{"compound": "C3H3S2I", "space_group": "Cmcm", "method": "r²SCAN+D4", "cell volume V [Å³]": 666.0, "number of formula units Z": 4, "volume per atom [Å³]": 18.50}
{"compound": "LaNi3Si2", "space_group": "P63/mmc", "method": "r²SCAN", "cell volume (Z = 2) [Å³]": 184.8}
{"compound": "Ga3Rh", "space_group": "P42/mnm", "method": "vdW-DF2", "unit cell volume (Z = 4) [Å³]": 327.8, "volume per atom [Å³]": 20.49}
{"compound": "cupric oxide", "space_group": "P42/mnm", "method": "r²SCAN", "volume of the conventional unit cell (8 atoms) [Å³]": 93.70}
{"compound": "Ti2C", "space_group": "R-3m", "method": "r²SCAN", "cell volume V (hexagonal axes) [Å³]": 118.7, "number of formula units Z": 3}
{"compound": "Cu3O4Sn", "space_group": "Pmm2", "method": "GGA-PBEsol", "volume of the conventional unit cell [Å³]": 99.69, "number of atoms in the cell": 8}
{"compound": "potassium ferrate", "space_group": "Pnma", "method": "r²SCAN+U", "cell volume (28 atoms) [Å³]": 454.4}
{"compound": "lithium scandium tetrafluoride", "space_group": "P2/c", "method": "r²SCAN", "volume of the unit cell [Å³]": 134.3, "number of atoms in the cell": 12}